{"formula": "KVO2(OH)2 (potassium dihydrogen vanadate)", "sg": "Fdd2", "xc": "r2SCAN meta-GGA", "cell volume V [Å³]": 858.9, "number of atoms in the cell": 64}
{"formula": "Rb2IBr", "sg": "P4/mmm", "xc": "PET-OMAD-S (machine-learned potential)", "unit cell volume [Å³]": 178.6, "number of formula units Z": 1}
{"formula": "MgGa2S2Se2", "sg": "P1", "xc": "r2SCAN meta-GGA", "unit-cell volume (7 atoms) [Å³]": 167.5, "volume per atom [Å³]": 23.92}
{"formula": "ordered Al0.25Ga0.75P", "sg": "P-43m", "xc": "MACE-MPA-0 (machine-learned potential)", "volume of the conventional unit cell (8 atoms) [Å³]": 166.9, "volume per atom [Å³]": 20.86}
{"formula": "La2Ni4SnSb3", "sg": "P-4m2", "xc": "r2SCAN meta-GGA", "cell volume V [Å³]": 201.4, "number of atoms in the cell": 10}
{"formula": "Cd5HgSe6", "sg": "P-3m1", "xc": "GGA-PBEsol", "volume of the unit cell (12 atoms) [Å³]": 270.1}
{"formula": "Zr2VGe6", "sg": "C222", "xc": "SG4", "volume of the unit cell [Å³]": 296.7, "number of formula units Z": 2}
{"formula": "Ba3SiS2O3", "sg": "R3m", "xc": "HSE06 hybrid DFT", "cell volume V (hexagonal axes, Z = 3) [Å³]": 639.0}